Holes in BaSrCu2S2F2 (P4mm) was studied in HSE06 + SOC, where its absolute Seebeck coefficient S(T = 600 K) at doping level N = 1e+18 cm⁻³ equals 701 μV K⁻¹, its absolute Seebeck coefficient S(T = 600 K) at doping level N = 1e+19 cm⁻³ equals 502 μV K⁻¹, its absolute Seebeck coefficient S(T = 600 K) at doping level N = 1e+20 cm⁻³ equals 304 μV K⁻¹ and its absolute Seebeck coefficient S(T = 600 K) at doping level N = 1e+21 cm⁻³ equals 110 μV K⁻¹.
Mg2Bi2S4IBr (Cm) was studied in PET-MAD-S 1.6 (machine-learned potential), where its E_f equals -1.08 eV per atom.
RhSnTe4 (C2/m) was studied in r2SCAN+rVV10, where its electric field gradient (EFG) Vzz at rhodium nuclei equals -2.03 ×10²¹ V/m², its Rh-site field-gradient asymmetry parameter equals 0.70, its electric field gradient (EFG) Vzz at tin nuclei equals -6.19 ×10²¹ V/m² and its Sn-site field-gradient asymmetry parameter equals 0.28.
An Ag-site vacancy (V_Ag) in Ag2 Ge1 Hg1 S4 (Pc, No. 7) (site 2a at 0.23 0.32 0.75) was studied in DD-RSH-CAM, where its transition level ε(+/-) measured from the VBM equals 0.39 eV and its transition level ε(+/-) measured down from the CBM equals 1.55 eV.